r²SCAN+rVV10 gives LaNd2Ir (space group Pnma, #62) a conventional cell volume of 479.4 Å³, a number of formula units Z of 4 and a volume per atom of 29.96 Å³.

r²SCAN gives Mg2Pd3Sb (space group C2/m, #12) a volume of the conventional unit cell (Z = 2) of 198.9 Å³.

r²SCAN gives CrCo3S4 (space group P-43m) a volume of the conventional unit cell of 131.3 Å³ and a number of formula units Z of 1.

GGA-PBE gives BaSrTi2O6 (space group P4/mmm) a volume of the unit cell of 126.8 Å³ and a number of atoms in the cell of 10.